Computed values

Within r2SCAN, the (010) surface of R-Nb2O5 [C2/m] (9.6 Å film) is found to have a surface energy γ of 0.9 J/m². Within r2SCAN, Y4Mg5Co2 [#10] is found to have a C11 of 71.0 GPa, a C12 of 28.4 GPa, a C13 of 25.6 GPa, a C22 of 60.1 GPa, a C23 of 38.2 GPa and a C33 of 76.5 GPa. hexagonal lutetium manganite [#185] was studied in r2SCANh, where its elastic constant C33 equals 371 GPa, its elastic constant C44 equals 110 GPa and its elastic constant C66 equals 60.1 GPa. Ca3YGa4 [#123] was studied in r2SCAN, where its average QTAIM charge of Ca equals 1.30 e, its average QTAIM charge of Y equals 1.46 e and its average QTAIM charge of Ga equals -1.34 e. C2/m CoGe(001) on Cmce BaSiN2(010) was studied in r2SCAN+rVV10, where its shortest distance across the interface equals 1.99 Å and its dipole potential step across the interface equals 3.15 eV. AgBi3 [Imm2] was studied in r2SCAN+rVV10, where its ρ equals 10.61 g/cm3, its ΔE vs. competing phases equals 164 meV atom⁻¹, its cohesive energy (E_coh) equals 2.54 eV/atom and its N(EF) equals 0.43 per eV per atom. Ag2Ga2SeS3 [#5] was studied in r2SCAN, where its electron effective mass m* along a direction tilted 23° from the reciprocal axis a* equals 0.16 m_0, its electron effective mass along the b axis equals 0.17 m_0 and its effective mass of electrons at an angle of 23° to the crystallographic c axis equals 0.18 m_0. KGeClF2 [#11] was studied in r2SCAN, where its energy above the ground-state hull equals 52 meV atom⁻¹, its cohesive energy (E_coh) equals 3.80 eV/atom and its ρ equals 2.76 g/cm3. Cu2AuIn [P4/mmm] was studied in r2SCAN, where its formation energy equals -0.1 eV/atom. Within r2SCAN+rVV10, GaAlSe3 [P-3m1] is found to have a total magnetic moment per atom of 0.0 μB/atom. Within PBEsol+DMFT at 600 K with a fixed double counting, paramagnetic, V2Mn [#139] (double counting: fixed, bands: pbesol, kelvin: 600) is found to have an Eg (DMFT, paramagnetic) of 0.0 eV, a m*/m_band (DMFT) of 1.22, a γ per formula unit (DMFT) of 4.1 mJ/(mol K²), a max. long-lived local moment mz (DMFT, PM phase) of 0.07 Bohr magnetons and a largest DMFT instantaneous on-site magnetic moment (z component) of 1.89 Bohr magnetons. Within r2SCAN, Sc4NbRh5 [P4/mmm] is found to have a spectral width of the hyperbolic regime of 0.00 eV and a mean interband ε″ (800–2500 nm) of 43. Within r2SCAN, Sr3AuSn3 [C2/m] is found to have a density of states at the Fermi energy of 0.28 per eV per atom. B on Al's site in amorphous Zr2Al2O7 was studied in HSE06 (remark: this method failed its lab check; a learned potential made the glass; the carrier often lies away from the defect), where its site-to-site spread (1σ) of the (+1/0) transition level above the valence band maximum equals 0.33 eV and its site-to-site spread (1σ) of the (0/-1) transition level above the valence band maximum equals 0.18 eV. Within r2SCAN, Ta2Si [I4/mcm] is found to have a smallest silicon–silicon separation d_min of 2.52 Å and a shortest Ta–Si distance of 2.63 Å. Within r2SCAN + spin-orbit coupling, n-type conduction in HfGeTe4 [#36] (remark: The undoped crystal's own electrons and holes change the coefficient by 10 μV/K or more up to 10¹⁸ per cm³ at 600 K and up to 10¹⁹ at 900 K, and the second set's often at heavier doping and lower temperature too. Those values hang on the gap, and on giving electrons and holes the same relaxation time. r2SCAN usually makes a gap too narrow. HSE06 gives these bands a gap of 0.64 eV) is found to have a S at carrier concentration 1e+18 cm⁻³ and T = 900 K of -28 μV/K, a S at carrier concentration 1e+19 cm⁻³ and T = 900 K of -209 μV/K, a S at carrier concentration 1e+20 cm⁻³ and T = 900 K of -258 μV/K and a S at carrier concentration 1e+21 cm⁻³ and T = 900 K of -102 μV/K.